Computed values

TaNbZn4 (F-43m, #216) was studied in DFT-r2SCAN, where its G-modulus equals 102 GPa, its Young's modulus of elasticity equals 253 GPa, its lateral contraction ratio ν equals 0.24, its calculated density equals 10.1 g/cc, its bulk modulus (K) equals 163 GPa and its elastic anisotropy index Aᵁ equals 0.01.